{"formula": "monoclinic Pd₂Sc₃Y₂", "sg": "#12", "xc": "r²SCAN", "resistivity times mean free path along worst axis [×10⁻¹⁶ Ω m²]": 49.8, "spin polarisation of current [%]": 5}
{"formula": "monoclinic ZnPt₃Si₅", "sg": "#15", "xc": "r²SCAN", "resistivity times mean free path along worst axis [×10⁻¹⁶ Ω m²]": 18.9}
{"formula": "tetragonal ordered Hf₀.₅Zr₁.₅Au", "sg": "#99", "xc": "r²SCAN", "resistivity times mean free path along worst axis [×10⁻¹⁶ Ω m²]": 25.7}
{"formula": "tetragonal GaZnY₂", "sg": "#123", "xc": "r²SCAN", "resistivity times mean free path along worst axis [×10⁻¹⁶ Ω m²]": 23.2}
{"formula": "hexagonal InZn₂Pt", "sg": "#194", "xc": "r²SCAN", "resistivity times mean free path along worst axis [×10⁻¹⁶ Ω m²]": 20.8}
{"formula": "tetragonal GaTa₄Ge", "sg": "#124", "xc": "r²SCAN", "resistivity times mean free path along worst axis [×10⁻¹⁶ Ω m²]": 36.4}
{"formula": "tetragonal Ga₂ZnCuCa", "sg": "#119", "xc": "r²SCAN", "resistivity times mean free path along worst axis [×10⁻¹⁶ Ω m²]": 10.6}
{"formula": "monoclinic Sn₂Ba₂Sb₂As", "sg": "#12", "xc": "r2SCAN+rVV10", "resistivity times mean free path along worst axis [×10⁻¹⁶ Ω m²]": 118}
{"formula": "LaMgPtAu", "sg": "R3m", "xc": "r²SCAN", "resistivity times mean free path along worst axis [×10⁻¹⁶ Ω m²]": 27.4}
{"formula": "orthorhombic Ru₂TaP", "sg": "#62", "xc": "r²SCAN", "resistivity times mean free path along worst axis [×10⁻¹⁶ Ω m²]": 37.9}
{"formula": "orthorhombic AgSr", "sg": "#62", "xc": "r²SCAN", "resistivity times mean free path along worst axis [×10⁻¹⁶ Ω m²]": 30.3}
{"formula": "orthorhombic ZrMgY", "sg": "#59", "xc": "r²SCAN", "resistivity times mean free path along worst axis [×10⁻¹⁶ Ω m²]": 39.9}
{"formula": "tetragonal Tl₃Ac₂Ba", "sg": "#123", "xc": "r²SCAN", "resistivity times mean free path along worst axis [×10⁻¹⁶ Ω m²]": 33.3}
{"formula": "monoclinic Cu₂Sb₂Se₅", "sg": "#12", "xc": "r2SCAN+rVV10", "resistivity times mean free path along worst axis [×10⁻¹⁶ Ω m²]": 59.7}
{"formula": "Nb4CoAs", "sg": "P4/mcc", "xc": "r²SCAN", "resistivity times mean free path along worst axis [×10⁻¹⁶ Ω m²]": 34.4}
{"formula": "monoclinic ZnNi₈Co₂", "sg": "#12", "xc": "r²SCAN", "resistivity times mean free path along worst axis [×10⁻¹⁶ Ω m²]": 10.2, "spin polarisation of current [%]": 78}
{"formula": "tetragonal IrLaGeN", "sg": "#129", "xc": "r²SCAN", "resistivity times mean free path along worst axis [×10⁻¹⁶ Ω m²]": 25.5}
{"formula": "monoclinic Rh₂SiSb", "sg": "#11", "xc": "r²SCAN", "resistivity times mean free path along worst axis [×10⁻¹⁶ Ω m²]": 57.5}
{"formula": "orthorhombic Sn₄CuFeSr₂", "sg": "#38", "xc": "r²SCAN", "resistivity times mean free path along worst axis [×10⁻¹⁶ Ω m²]": 80.5}
{"formula": "tetragonal Al₄TaTi₅", "sg": "#123", "xc": "r²SCAN", "resistivity times mean free path along worst axis [×10⁻¹⁶ Ω m²]": 136, "spin polarisation of current [%]": -4}
{"formula": "ZrNiP2", "sg": "P4/nmm", "xc": "r²SCAN", "resistivity times mean free path along worst axis [×10⁻¹⁶ Ω m²]": 61.6}
{"formula": "orthorhombic Rh₃ZrSc₂Si₃", "sg": "#38", "xc": "r²SCAN", "resistivity times mean free path along worst axis [×10⁻¹⁶ Ω m²]": 53.1}
{"formula": "orthorhombic Al₃GaNiY", "sg": "#63", "xc": "r²SCAN", "resistivity times mean free path along worst axis [×10⁻¹⁶ Ω m²]": 34.1}
{"formula": "monoclinic Ta₂AuS₆", "sg": "#12", "xc": "r2SCAN+rVV10", "resistivity times mean free path along worst axis [×10⁻¹⁶ Ω m²]": 535}